DFT (PBE) gives Ta2MoCo in Fm-3m a volume of the conventional unit cell of 251.5 Å³ and a number of atoms in the cell of 16. optB86b-vdW gives SbSeI in Pnma a volume of the unit cell of 405.6 Å³, a number of formula units Z of 4 and a volume per atom of 33.80 Å³. MACE-MPA-0 (machine-learned potential) predicts that Ge₃Sn in C2/m has a volume of the unit cell of 421.9 Å³ and a number of atoms in the cell of 16. SevenNet-l3i5 (machine-learned potential) predicts that Mg₅S₄Se in R3m has a volume of the unit cell (hexagonal axes) of 715.6 Å³ and a number of atoms in the cell of 30. r2SCAN meta-GGA gives SrLaPd2 in P21/m a cell volume (Z = 2) of 212.6 Å³ and a volume per atom of 26.58 Å³. MACE-MPA-0 (machine-learned potential) gives Ba5Hf4Se13 in I4/mmm a cell volume (Z = 2) of 1300 Å³. r2SCAN meta-GGA predicts that YIrSi in Pnma has a unit-cell volume (Z = 4) of 214.9 Å³ and a volume per atom of 17.91 Å³. r2SCAN meta-GGA gives Zr3IrCoNiAl3 in P-6 a cell volume of 146.0 Å³ and a number of formula units Z of 1. SevenNet-l3i5 (machine-learned potential) predicts that Mo₂WRu₃Ni₆ in C2/m has a unit cell volume (24 atoms) of 307.7 Å³ and a volume per atom of 12.82 Å³. SevenNet-0+D3(BJ) (machine-learned potential) predicts that 3R-MoSSe in R3m has a volume of the unit cell (hexagonal axes) of 166.5 Å³ and a number of formula units Z of 3. vdW-DF-C09 predicts that LaAg₂ in Fd-3m has a unit cell volume (Z = 8) of 535.1 Å³ and a volume per atom of 22.29 Å³. HISS predicts that Au₂InPd₂Sb in P-4m2 has a cell volume V (6 atoms) of 124.1 Å³. DFT (PBEsol) predicts that Sr2HfSnN4 in C2/m has a unit cell volume (Z = 2) of 227.9 Å³. EAM (force field) gives Ta6AgPd3 in Amm2 a volume of the conventional unit cell of 351.0 Å³ and a number of atoms in the cell of 20. r²SCAN+rVV10 predicts that PdWS2Se2 in P-3m1 has a cell volume V (6 atoms) of 118.6 Å³. rev-vdW-DF2 predicts that Ga₆Te₂Se₃S in Cm has a unit cell volume (Z = 2) of 628.6 Å³.